First-principles data

compound; symmetry; theory; remark; result
zinc-blende SiC; -; r2SCAN; -; "unit cell volume 82.61 Å³; number of atoms in the cell 8"
WMo; Cmmm; PBEsol; -; "unit cell volume 62.18 Å³; number of formula units Z 2"
CdSnSe2; P4/nmm; rev-vdW-DF2; -; "cell volume 263.7 Å³; number of atoms in the cell 8"
TaCr8; I4/mmm; r2SCAN; -; unit cell volume (18 atoms) 216.2 Å³
VMn2Al; Fm-3m; r²SCAN+rVV10; doubtful; "volume of the conventional unit cell 219.3 Å³; number of formula units Z 4"
NaRh2P2; I4/mmm; r2SCAN; -; "cell volume 152.9 Å³; number of atoms in the cell 10; volume per atom 15.29 Å³"
Sb2Te3; C2/m; PET-OMat-S+D3(BJ) (machine-learned potential); doubtful; "cell volume 319.7 Å³; number of atoms in the cell 10; volume per atom 31.97 Å³"
Cu2O; Fm-3m; r2SCAN; -; conventional cell volume (Z = 4) 132.6 Å³
ordered PbS0.4Se0.6; Immm; PBEsol; -; "conventional cell volume 546.5 Å³; number of atoms in the cell 20"
half-Heusler TiPtSn; F-43m; r²SCAN+rVV10; -; "volume of the conventional unit cell 234.7 Å³; number of formula units Z 4"
Ti4Mg3; P6/mmm; EAM (force field); -; conventional cell volume (7 atoms) 139.0 Å³
monazite-type NdVO4; -; r2SCAN; -; "cell volume 320.6 Å³; number of atoms in the cell 24"
BeCd3Te2Se2; Cmm2; r2SCAN; -; "cell volume V (16 atoms) 456.3 Å³; volume per atom 28.52 Å³"
Pd16S7; I-43m; r2SCAN; -; "volume of the conventional unit cell 726.3 Å³; number of atoms in the cell 46"
ordered Hf0.25Zr0.25Ti0.5Te2; C2/m; r²SCAN+D3(BJ); -; "unit cell volume 692.5 Å³; number of atoms in the cell 24"
Cu6STeCl2; C2; PET-OMat-S (machine-learned potential); -; "volume of the unit cell 368.6 Å³; number of formula units Z 2"